First-principles data

Task: estimate the r2SCAN result for Sc6Ag5 in Immm.
Answer: ε″ (interband, 3 eV) 8.6 and ε″ (interband, 5 eV) 5.7